[r2SCAN+rVV10] Cs4UNp3Se8 [R-3m]: energy above hull = 0.0 meV/atom, cohesive energy = 4.60 eV/atom, states at Fermi level = 0.04 per eV per atom, unenhanced Sommerfeld coefficient = 1.6 mJ/(mol K²), density = 6.47 g/cm³, formation energy with spin-orbit coupling = -1.675 eV/atom
[r2SCAN] Co2 Ga1 Ru1 Sc4 [No. 166]: energy above hull = 14 meV/atom, cohesive energy = 4.82 eV/atom, states at Fermi level = 0.36 per eV per atom, unenhanced Sommerfeld coefficient = 6.88 mJ/(mol K²), density = 5.81 g/cm³
[r2SCAN+rVV10] Ge1 La2 Te1 [No. 59]: energy above hull = 18 meV/atom, cohesive energy = 5.23 eV/atom, states at Fermi level = 0.09 per eV per atom, unenhanced Sommerfeld coefficient = 0.88 mJ/(mol K²), density = 6.10 g/cm³, formation energy with spin-orbit coupling = -1.475 eV/atom
[r2SCAN] Ca2 Cu2 Sn3 [No. 63]: energy above hull = 42 meV/atom, cohesive energy = 3.52 eV/atom, states at Fermi level = 0.35 per eV per atom, unenhanced Sommerfeld coefficient = 5.88 mJ/(mol K²), density = 5.79 g/cm³, formation energy with spin-orbit coupling = -0.417 eV/atom
[r2SCAN] Ge2 Ho1 Ni1 [No. 63]: energy above hull = 0.0 meV/atom, states at Fermi level = 0.37 per eV per atom, unenhanced Sommerfeld coefficient = 3.52 mJ/(mol K²), density = 8.84 g/cm³
[r2SCAN] C3 Hf2 Mo2 [No. 12]: energy above hull = 43 meV/atom, cohesive energy = 7.32 eV/atom, states at Fermi level = 0.39 per eV per atom, unenhanced Sommerfeld coefficient = 6.44 mJ/(mol K²), density = 10.91 g/cm³, formation energy with spin-orbit coupling = -0.634 eV/atom
[r2SCAN] O6 Ra2 Re1 Y1 [No. 225]: energy above hull = 0.0 meV/atom, cohesive energy = 6.02 eV/atom, states at Fermi level = 0.43 per eV per atom, unenhanced Sommerfeld coefficient = 10.2 mJ/(mol K²), density = 9.00 g/cm³, formation energy with spin-orbit coupling = -2.849 eV/atom
[r2SCAN] Sc1 Ti3 [No. 25]: energy above hull = 78 meV/atom, cohesive energy = 4.44 eV/atom, states at Fermi level = 0.70 per eV per atom, unenhanced Sommerfeld coefficient = 6.64 mJ/(mol K²), density = 4.15 g/cm³
[r2SCAN] Co1 Ga3 Nb2 [No. 194]: energy above hull = 0.0 meV/atom, cohesive energy = 4.74 eV/atom, states at Fermi level = 0.44 per eV per atom, unenhanced Sommerfeld coefficient = 6.24 mJ/(mol K²), density = 8.63 g/cm³
[r2SCAN] TiWP2 [P-3m1]: energy above hull = 69 meV/atom, cohesive energy = 5.67 eV/atom, states at Fermi level = 0.41 per eV per atom, unenhanced Sommerfeld coefficient = 3.92 mJ/(mol K²), density = 8.28 g/cm³, formation energy with spin-orbit coupling = -0.797 eV/atom
[r2SCAN] Fe2 Nb1 Pd1 [No. 123]: energy above hull = 181 meV/atom, cohesive energy = 4.96 eV/atom, states at Fermi level = 0.48 per eV per atom, unenhanced Sommerfeld coefficient = 4.52 mJ/(mol K²), density = 9.34 g/cm³
[r2SCAN] Ca1 Hf2 P3 [No. 164]: energy above hull = 0.0 meV/atom, cohesive energy = 5.61 eV/atom, states at Fermi level = 0.23 per eV per atom, unenhanced Sommerfeld coefficient = 3.30 mJ/(mol K²), density = 6.86 g/cm³, formation energy with spin-orbit coupling = -1.447 eV/atom